Compound & Space group & System & Theory & Remark & Result \\
\hline
Mg2CoNpO6 & R3 & - & r2SCAN+U & - & V/N 11.4 Å3/atom \\
RhTa₅ & P4/mmm & Mn(Ta) (site 2 of 3), 1 in 20 & HSE06 & - & near-Fermi-level density of states (DOS, window half-width ≈ 0.4 eV) 0.674 states/eV per atom; spin polarization near the Fermi level 5.44 %; total magnetic moment per cell 4.255 Bohr magnetons; maximum local spin moment 4.252 Bohr magnetons \\
Fm-3m Pt(111) on R-3m Cs2O(0001) & - & - & r2SCAN+rVV10 & this method failed a lab check: work of separation & W_sep 0.953 J/m² \\
BaS₃ & P4̄2₁m & at 600 K & r2SCAN+rVV10 & - & wavenumber below which vibrational modes carry 50% of the heat current 37 cm⁻¹; wavenumber below which vibrational modes carry 90% of the heat current 85 cm⁻¹ \\